crystal	symmetry	case	method	remark	result
orthorhombic Ge$_2$In$_2$Y$_5$	Cmce	-	r²SCAN	-	mean atomic volume 26.7 Å3/atom
antiperovskite Fe$_3$NPd	-	(110) surface, terminated by 2 Fe over FePdN	r²SCAN	-	vacuum work function 3.94 eV
Sc6RuSe2	P-62m	at 6 GPa	LDA	-	near-Fermi-level density of states (DOS, window half-width ≈ 0.2 eV) 0.960 states/eV per atom
monoclinic GaI$_4$KTl$_2$	P2/m	-	r2SCAN+rVV10	-	average atomic basin volume of potassium from Bader analysis 21.8 Å3; average atomic basin volume of thallium from Bader analysis 33.9 Å3; average atomic basin volume of gallium from Bader analysis 26.2 Å3; average atomic basin volume of iodine from Bader analysis 51.9 Å3
trigonal Al$_3$Ga$_5$N$_7$P	P3m1	-	GGA-PBEsol	-	mean atomic volume 12.0 Å3/atom
monoclinic F$_{11}$Mn$_6$O	C2	temperature: 300 K	r2SCAN+U	-	lattice contribution to the thermal conductivity 3.3 W/m-K; isotopically pure lattice thermal conductivity 3.3 W/m-K; κ$_L$ at 100 nm grain size 2.9 W/m-K; thermal diffusivity due to phonons 1.2 mm²/s; isochoric volumetric heat capacity 2.85 MJ/(m³ K); heat-capacity-weighted anharmonic linewidth (% of frequency) 4.6
antiperovskite InNTi$_3$	-	-	SCAN	doubtful: it includes the strain energy of another functional's geometry	ΔH$_f$ -1.04 eV per atom
black phosphorus	Cmce	-	r2SCAN+rVV10	-	thermal pressure slope ∂P$_{th}$/∂T along a at 300 K 1.3 MPa/K; b-axis thermal pressure coefficient at 300 K 0.46 MPa/K; compressive thermal stress along c per unit temperature rise in a fixed cell at 300 K 0.61 MPa/K
Dy2NiMnO6	P21/c	-	r2SCAN+U	4f moments left out	net magnetization 0.50 μB per atom
monoclinic RuTaTi$_4$	C2/m	(010) surface, thickness t = 4.5 Å	r2SCAN+D3(BJ)+SOC	-	vacuum work function 4.27 eV
RbCaNpBr6	P-31c	-	r2SCAN+rVV10 shifted to the HSE06 gap	-	ordinary refractive index at 589 nm 1.72; index of refraction along c at a wavelength of 589 nm 1.69
triclinic H$_2$S·2HF	P1	-	r2SCAN+rVV10	-	m$_h$* at 12° from [10$\bar{1}$] 1.1 m₀; m$_h$* at 17° from [1$\bar{1}$1] 5.7 m₀; m$_h$* at 15° from [011] 8.0 m₀
monoclinic B$_6$Nb$_5$Ni$_2$Tc	Cm	(20$\bar{1}$) surface, ISPIN = 1	r²SCAN	-	E$_{surf}$ 3.18 J m⁻²
monoclinic AgCuP$_4$	P2$_1$/c	-	HSE	-	calculated energy band gap 1.36 eV
AlN	-	Al migration by the vacancy mechanism, wurtzite, charge -3	HSE	not checked against measurements	hopping barrier ΔE$_m$ for the second-shortest site-to-site jump (3.11 Å) 2.17 eV
tetragonal Ag$_6$GeO$_8$Se	I4$_1$/amd	-	r²SCAN	-	bulk/shear modulus ratio 3.44; P-wave velocity V$_P$ 3.98 km/s; transverse elastic wave velocity v$_t$ 1.82 km/s; Debye sound velocity v$_D$ 2.06 km/s; T$_D$ 252 K; minimum lattice thermal conductivity 0.72 W/m-K
monoclinic Pb$_7$S$_4$Se$_3$	C2/m	arsenic-on-selenium substitution (site 2 of 2), substituted fraction x = 1/9	PET-OMat-S (machine-learned potential)	-	ΔE$_{sub}$ 1.37 eV
orthorhombic Al$_3$La$_2$	Fdd2	-	r²SCAN	-	La 5d projected DOS at the Fermi level (states/eV per La atom) 1.18; La 4f projected DOS at the Fermi level (states/eV per La atom) 0.10; Al 3p projected DOS at the Fermi level (states/eV per Al atom) 0.48
monoclinic AgGaLa$_2$Ru	P2$_1$/m	Mössbauer signal from 99Ru nuclei	r²SCAN	-	δ(Ru) relative to metallic Ru 0.03 mm/s; e²qQ for Ru -1.05 mm/s; V$_{zz}$(Ru) -13.6 ×10²¹ V/m²; quadrupole asymmetry parameter for ruthenium 0.21
orthorhombic SScTe	Cmcm	-	r2SCAN+rVV10	-	DOS at E$_F$ with SOC 0.26 per eV per atom
tetragonal CeCoSb$_2$	P4/nmm	spin spiral with a rotation angle of 90°	LDA	-	net magnetization 0.01 μB per atom
triclinic C$_4$H$_8$AsOPS$_2$	P$\bar{1}$	-	r2SCAN+rVV10	-	V$_{zz}$(As) -24.7 ×10²¹ V/m²; quadrupole asymmetry parameter for arsenic 0.43; absolute value of the nuclear quadrupole coupling constant of arsenic 185 MHz; highest ν$_{NQR}$(As) 95.5 MHz; V$_{zz}$(P) 2.67 ×10²¹ V/m²; quadrupole asymmetry parameter for phosphorus 0.52
a-HfO (atomic ratio Hf:O = 33.3:66.7)	-	carbon-on-oxygen substitution	HSE	this method failed its lab check; a learned potential made the glass; often metastable	σ of ε(+1/-1) − E$_{VBM}$ over sites 0.27 eV
orthorhombic As$_2$Ca$_2$Cd	Cmc2$_1$	-	r2SCAN+rVV10 shifted to the HSE06 gap	-	calculated absorption onset energy minus bandgap 0.14 eV; energy at which direct absorption first reaches 10 per micrometre 2.36 eV; direct optical absorption coefficient α at λ = 589 nm 4.2 per μm; ideal solar cell efficiency η (thickness L = 0.5 μm, direct absorption) 25.4 %